Computed values

pyrargyrite (Ag3SbS3), n-type carriers / r2SCAN + SOC (remark: The undoped crystal's own electrons and holes change the coefficient by 10 μV/K or more up to 10¹⁸ per cm³ at 900 K, and the second set's often at heavier doping and lower temperature too. Those values hang on the gap, and on giving electrons and holes the same relaxation time. r2SCAN usually makes a gap too narrow. HSE06 gives these bands a gap of 1.64 eV) / Seebeck coefficient at 900 K (doping 1e+18 per cm³): -658 μV/K / Seebeck coefficient at 900 K (doping 1e+19 per cm³): -472 μV/K / Seebeck coefficient at 900 K (doping 1e+20 per cm³): -280 μV/K / Seebeck coefficient at 900 K (doping 1e+21 per cm³): -112 μV/K
RbScSe2O6 in #186, n-type carriers / HSE06 + SOC / Seebeck coefficient at 900 K (doping 1e+18 per cm³): -812 μV/K / Seebeck coefficient at 900 K (doping 1e+19 per cm³): -614 μV/K / Seebeck coefficient at 900 K (doping 1e+20 per cm³): -416 μV/K / Seebeck coefficient at 900 K (doping 1e+21 per cm³): -215 μV/K
CuC2N3 in #63, mobile holes (h⁺) / HSE06 + SOC / Seebeck coefficient at 900 K (doping 1e+18 per cm³): 812 μV/K / Seebeck coefficient at 900 K (doping 1e+19 per cm³): 614 μV/K / Seebeck coefficient at 900 K (doping 1e+20 per cm³): 416 μV/K / Seebeck coefficient at 900 K (doping 1e+21 per cm³): 224 μV/K
CaZnS2O8 in #12, n-type carriers / r2SCAN + SOC / Seebeck coefficient at 900 K (doping 1e+18 per cm³): -561 μV/K / Seebeck coefficient at 900 K (doping 1e+19 per cm³): -364 μV/K / Seebeck coefficient at 900 K (doping 1e+20 per cm³): -178 μV/K